DFT results

We ran r2SCAN on MnNi5 (Amm2) and found that its stiffness matrix element C11 is 366 GPa, its stiffness matrix element C12 is 110 GPa, its stiffness matrix element C13 is 104 GPa, its stiffness matrix element C22 is 300 GPa, its stiffness matrix element C23 is 149 GPa and its stiffness matrix element C33 is 314 GPa.
When trigonal KCaLaCl₆ (#163) is calculated with r2SCAN+rVV10, the splitting of the top two valence bands is 0.00 eV.
We ran PBEsol on orthorhombic RbK₃O (#63) and found that its formation energy from the elements is -0.63 eV/atom.
We ran LDA on orthorhombic ScSn₂ (#63) and found that its incompressibility is 76 GPa.
When tetragonal In₄GeBi₂S (#121) is calculated with r2SCAN, the wavenumber of the lowest-lying optical phonon at the Brillouin zone centre (negative if imaginary) is 32.81 cm-1.
When tetragonal ordered InAs₀.₅P₀.₅(001) surface (#115) (terminated by half a layer of In over P, from the bulk band edges) is calculated with r2SCAN+rVV10, the E_vac − E_CBM is 4.34 eV.
When A15 Mo₃Ir(110) surface (terminated by Mo over Ir) is calculated with r2SCAN, the work function is 4.19 eV.
We ran r2SCAN on tetragonal ScMgAg₂ (#123) and found that its plasma frequency ωp is 5.61 eV, its root mean square (RMS) electron velocity on the Fermi surface is 6.55 ×10⁵ m/s, its figure of merit ρ0λ is 10.7 ×10⁻¹⁶ Ω m², its minimum plasma energy ħω_p is 5.51 eV, its maximum plasma frequency is 5.81 eV and its ρ × λ (best axis) is 9.11 ×10⁻¹⁶ Ω m².
When SrB2S4 (Cccm) is calculated with r2SCAN shifted to the HSE06 gap, the refractive index in the long-wavelength limit is 2.16, the optical dielectric constant is 4.67, the refractive index at 589 nm is 2.22, the long-wavelength birefringence is 0.138, the refractive-index anisotropy at 589 nm is 0.153 and the Vd is 27.
We ran r2SCAN + spin-orbit coupling on conduction electrons in orthorhombic ScGeSe₃ (#36) (remark: The undoped crystal's own electrons and holes change the coefficient by 10 μV/K or more up to 10²¹ per cm³ at 300 K, up to 10²¹ at 600 K and up to 10²¹ at 900 K, and the second set's often at heavier doping and lower temperature too. Those values, of which some even have their sign reversed, hang on the overlap, and on giving electrons and holes the same relaxation time. r2SCAN can close a real gap. HSE06 gives these bands no gap) and found that its S (900 K, doping 1e+18 cm⁻³) is -1 μV/K, its S (900 K, doping 1e+19 cm⁻³) is 0 μV/K, its S (900 K, doping 1e+20 cm⁻³) is 0 μV/K and its S (900 K, doping 1e+21 cm⁻³) is 3 μV/K.
We ran r2SCAN on cubic TiTa₃ (#225) and found that its magnetic moment is 0.29 μB/atom.
We ran r2SCAN+rVV10 on ZrB₁₂(110) [Fm3̄m] grown on HfO₂(110) [Fm3̄m] and found that its minimum distance across the interface d_min is 1.43 Å and its interface dipole (ID) is 2.80 eV.
We ran LDA on rhombohedral nickel(II) telluride (NiTe) (#166) and found that its wavenumber of the lowest-lying optical phonon at the Brillouin zone centre (negative if imaginary) is 86.41 cm-1.
When the F_O-Sc_Hf complex in ordered Hf₀.₅Zr₀.₅O₂ (#7) (ordered alloy structure) is calculated with r2SCAN, the lowest energy found relative to the nearest-neighbour configuration for defects 3.55 Å apart in charge state 0 is 0.30 eV, the lowest energy found relative to the nearest-neighbour configuration for defects 3.74 Å apart in charge state 0 is 0.32 eV, the lowest energy found relative to the nearest-neighbour configuration for defects 4.45 Å apart in charge state 0 is 0.30 eV, the lowest energy found relative to the nearest-neighbour configuration for defects 4.74 Å apart in charge state 0 is 0.33 eV, the lowest energy found relative to the nearest-neighbour configuration for defects 4.77 Å apart in charge state 0 is 0.33 eV and the lowest energy found relative to the nearest-neighbour configuration for defects 4.81 Å apart in charge state 0 is 0.31 eV.
When SrV2As2 (I4/mmm) is calculated with r2SCAN, the small-sphere absorption in water over the 400–700 nm range is 14 μm²/μm³ and the small-sphere absorption in water over the 700–1350 nm range is 9.0 μm²/μm³.
We ran r2SCAN on rhombohedral Rb₂YOs₃O₁₂ (#166) and found that its shortest Os–O distance is 1.85 Å, its shortest Y–O distance is 2.24 Å and its shortest Rb–O distance is 3.19 Å.
We ran r2SCAN on rhombohedral Sc₄Pd₃Au (#166) and found that its spectral position of the reflectivity minimum is 440 nm and its reflectivity at the dip wavelength is 20 %.
When ZrHf2SiC4 (R3m) (on the lattice of ZrNb2SiC4) is calculated with HSE06, the DOS within ~0.2 eV of EF is 0.098 states/eV per atom.
When monoclinic NaBa₄Pu₃O₁₂ (#12) is calculated with r2SCAN shifted to the HSE06 gap, the real part of the refractive index at 589 nm with the electric field 5° off the a axis is 2.05, the 589 nm index of refraction with vibration direction nearly normal to (001) is 2.12 and the refractive index along the b axis at 589 nm is 2.13.
We ran PBEsol on orthorhombic CaPtGe (#62) and found that its crystal density is 8.87 g/cm^3, its formation energy with respect to competing phases is -29 meV/atom and its electronic density of states at the Fermi level N(EF) is 0.43 per eV per atom.
We ran HSE06 on MnFePo2 (Pccm) and found that its calculated Eg (direct) is 1.53 eV.
We ran rev-vdW-DF2 on rhombohedral Ti₂AlC (#166) and found that its DOS within ~0.2 eV of EF is 0.365 states/eV per atom, its average vF is 3.862 10⁵ m/s and its relative energy E_rel (reference: P63/mmc structure) is 41.01 meV/atom.
We ran G0W0+BSE on orthorhombic Li₈ZrSnO₈ (#38) and found that its Eb (lowest direct exciton) is 1.376 eV, its E_opt (first bright exciton) is 4.593 eV and its refractive index at 589 nm including excitonic effects is 1.788.
When orthorhombic Mg₅ZrPd₆ (#71) is calculated with r2SCAN, the incompressibility is 108 GPa.
We ran r2SCAN on monoclinic K₂Dy₄Cu₄S₉ (#12) and found that its incompressibility is 61 GPa.
We ran r2SCAN on LiV3O6 (R3) and found that its crystal density is 4.45 g/cm^3, its formation energy with respect to competing phases is 34 meV/atom and its atomisation energy per atom is 5.87 eV/atom.
When holes in K3VO(CO3)(O2)2 (Cm) is calculated with r2SCAN + spin-orbit coupling (remark: The holes are so heavy that they may hop rather than move in bands, which the calculation assumes), the S (900 K, doping 1e+18 cm⁻³) is 816 μV/K, the S (900 K, doping 1e+19 cm⁻³) is 617 μV/K, the S (900 K, doping 1e+20 cm⁻³) is 418 μV/K and the S (900 K, doping 1e+21 cm⁻³) is 216 μV/K.
When In on Cd's site in CdSO4·H2O (P21/c) is calculated with r2SCAN with HSE06 band edges, the transition level (+1/-1) above Ev is 4.28 eV and the transition level (+1/-1) below Ec is 1.35 eV.
When orthorhombic chromium monoboride is calculated with PBEsol, the Cr spin moment is 0.00 μB.
When tetragonal Mg₂IrAg (#123) is calculated with r2SCAN, the modulus of elasticity in shear is 46.1 GPa, the elastic modulus is 119 GPa, the Poisson ratio is 0.30, the crystal density is 8.89 g/cm^3, the bulk modulus B is 93.5 GPa and the universal elastic anisotropy index is 2.1.
We ran r2SCAN on hexagonal HfFeC (#189) and found that its modulus of elasticity in shear is 149 GPa, its elastic modulus is 366 GPa, its Poisson ratio is 0.23, its crystal density is 12.2 g/cm^3, its bulk modulus B is 225 GPa and its universal elastic anisotropy index is 0.10.
When holes in Ba2ZnAs2 (Ibam) is calculated with HSE06 + spin-orbit coupling, the S (300 K, doping 1e+18 cm⁻³) is 602 μV/K, the S (300 K, doping 1e+19 cm⁻³) is 405 μV/K, the S (300 K, doping 1e+20 cm⁻³) is 222 μV/K and the S (300 K, doping 1e+21 cm⁻³) is 64 μV/K.